Computed values

AlBiF₆ (R-3, No. 148); DFT-LDA; unit-cell volume (hexagonal axes, Z = 3): 306.4 Å³; volume per atom: 12.77 Å³
Cs2SrOsO6 (Fm-3m); r²SCAN; unit-cell volume (Z = 4): 674.7 Å³
Sc₄GeAsTe₂ (P2/m, No. 10); GGA-PBEsol; cell volume (8 atoms): 177.9 Å³
HgTe (F-43m); DFT-LDA; volume of the unit cell: 268.8 Å³; number of formula units Z: 4
SrTaNiAs2 (F222); GGA-PBEsol; unit cell volume: 400.4 Å³; number of atoms in the cell: 20
Al₃LaSrO₇ (Cmm2, No. 35); r²SCAN; unit cell volume (Z = 4): 651.8 Å³
Al2AsSb (P-4m2); GGA-PBEsol; unit-cell volume: 103.5 Å³; number of formula units Z: 1
InSb; GGA-PBE; unit-cell volume (Z = 4): 291.2 Å³
AuNi₃N (P6₃/mmc, No. 194); r²SCAN; unit cell volume: 222.4 Å³; number of atoms in the cell: 20; volume per atom: 11.12 Å³
FePtF6 (R-3); SevenNet-l3i5 (machine-learned potential); volume of the unit cell (hexagonal axes): 323.6 Å³; number of formula units Z: 3
TiCo2Si6 (P-3m1); PET-OMat-S (machine-learned potential); conventional cell volume: 127.3 Å³; number of atoms in the cell: 9; volume per atom: 14.14 Å³
GaInSb₂ (Cm, No. 8); DFT-LDA; unit-cell volume (8 atoms): 248.9 Å³
InB₃N₄ (Pmm2, No. 25); rev-vdW-DF2; volume of the unit cell: 91.27 Å³; number of atoms in the cell: 8
NaOH (R3m); r²SCAN+D4; unit-cell volume (hexagonal axes, 9 atoms): 86.53 Å³
C6GeSi5 (P3m1); PET-MAD-S 1.6 (machine-learned potential); unit cell volume: 131.3 Å³; number of formula units Z: 1; volume per atom: 10.94 Å³
Sn₃ZrO₈ (Immm, No. 71); GGA-PBEsol; unit cell volume: 297.3 Å³; number of formula units Z: 2
RhAl3 (Cmcm); PET-OMAD-S (machine-learned potential); unit cell volume: 230.1 Å³; number of formula units Z: 4
Al₄Ag₃Ti₇ (P4mm, No. 99); MACE-MPA-0 (machine-learned potential); cell volume V: 232.4 Å³; number of formula units Z: 1
10H-SiC (P3m1); MEAM (force field); cell volume: 207.0 Å³; number of formula units Z: 10
purple plague (AuAl₂); MACE-MPA-0 (machine-learned potential); conventional cell volume (Z = 4): 222.5 Å³
Fe₁₀ScY (Pmmm, No. 47); r²SCAN; conventional cell volume: 173.5 Å³; number of formula units Z: 1
ScSI (Pmmn); rev-vdW-DF2; cell volume V (6 atoms): 175.1 Å³
NbTi₂Hf₃N₆ (Amm2, No. 38); PET-MAD-S 1.6 (machine-learned potential); unit cell volume: 262.5 Å³; number of atoms in the cell: 24; volume per atom: 10.94 Å³
Fe₂YbO₄ (R-3m, No. 166); RPBE; cell volume (hexagonal axes): 270.9 Å³; number of formula units Z: 3; volume per atom: 12.90 Å³